formula & symmetry & method & remark & result \\
\hline
Co8 Ti1 W3 & P3m1 & PET-OMat-S (machine-learned potential) & - & conventional cell volume 144.7 Å³; number of formula units Z 1 \\
cobalt distannide (CoSn$_2$) & I4/mcm & BEEF-vdW & - & conventional cell volume (12 atoms) 226.2 Å³ \\
CdNb2O6 & Pbcn & r2SCAN meta-GGA & - & conventional cell volume (36 atoms) 448.6 Å³ \\
Ba5 Br6 Ge1 O4 & C2/c & r²SCAN+rVV10 & - & conventional cell volume 1739 Å³; number of formula units Z 4 \\
Na4 O12 Ti5 & P-3 & r2SCAN meta-GGA & - & conventional cell volume (Z = 1) 233.3 Å³ \\
F1 Ga1 S1 & P3m1 & PET-MAD-S 1.6+D3(BJ) (machine-learned potential) & - & conventional cell volume 57.34 Å³; number of atoms in the cell 3 \\
Ag2 F8 Sr1 & P4/mcc & r2SCAN meta-GGA & - & conventional cell volume 360.8 Å³; number of formula units Z 2; volume per atom 16.40 Å³ \\
W3Mo3Ni2 & P4mm & MACE-MPA-0 (machine-learned potential) & - & conventional cell volume 116.4 Å³; number of atoms in the cell 8; volume per atom 14.55 Å³ \\
C1 Ta1 Ti1 & Pmmn & PET-MAD-S 1.6 (machine-learned potential) & - & conventional cell volume 80.18 Å³; number of formula units Z 2 \\
Ag1 F7 V1 & P2$_1$ & r²SCAN+U & - & conventional cell volume 267.1 Å³; number of formula units Z 2 \\
SrZnSn & P63/mmc & r2SCAN meta-GGA & - & conventional cell volume 169.3 Å³; number of atoms in the cell 6 \\
S5 Se3 Sn4 & R3m & PET-OMat-S (machine-learned potential) & - & conventional cell volume (hexagonal axes) 921.4 Å³; number of formula units Z 3 \\
Nb2O5 & C2/m & AM05 & doubtful: a label or description may not fit the structure that was computed & conventional cell volume (Z = 2) 243.9 Å³ \\
Ta2W2Se7Te & Cm & PBE+D3(BJ) & - & conventional cell volume (24 atoms) 506.3 Å³ \\
C$_7$H$_{10}$I$_2$N$_2$OSe & P-1 & r²SCAN+rVV10 & - & conventional cell volume (46 atoms) 603.5 Å³ \\
As2 In5 N3 & C2 & r2SCAN meta-GGA & - & conventional cell volume (20 atoms) 396.4 Å³ \\
Fe1 Ru2 Ta1 & Fm-3m & r2SCAN meta-GGA & - & conventional cell volume (16 atoms) 232.5 Å³ \\
Au3 In1 & Fm-3m & OFR2 & - & conventional cell volume 290.2 Å³; number of formula units Z 4 \\
Au2 Ir1 Pt1 & P-6m2 & SevenNet-0 (machine-learned potential) & - & conventional cell volume 65.39 Å³; number of formula units Z 1 \\
N2 Pt1 Sr2 & I4/mmm & r2SCAN meta-GGA & - & conventional cell volume (10 atoms) 190.7 Å³ \\
TiO2-II & Pbcn & DFT (PBEsol) & - & conventional cell volume (Z = 4) 122.0 Å³; volume per atom 10.17 Å³ \\
Ir1 Lu1 O12 Sc5 & P1 & r²SCAN+D3(BJ) & - & conventional cell volume (19 atoms) 217.6 Å³ \\
inverse Heusler Mn$_2$RuSn & F-43m & r2SCAN meta-GGA & - & conventional cell volume 251.3 Å³; number of formula units Z 4 \\
Au2 Ga1 Mg3 & Immm & r2SCAN meta-GGA & - & conventional cell volume (12 atoms) 228.0 Å³ \\